Simulation summary

Sc2NbVO8 in #38 by SevenNet-0 (machine-learned potential) → volume of the conventional unit cell 340.9 Å³, number of formula units Z 2
Zn5S2Se2Te in #119 by DFT-PBEsol → volume of the conventional unit cell 442.3 Å³, number of formula units Z 2
Zr2NbO2N3 in #63 by DFT-HSE06 → volume of the conventional unit cell 434.6 Å³, number of formula units Z 4
Cu2Se in Pn-3m by PBE+U → volume of the conventional unit cell 145.4 Å³, number of formula units Z 2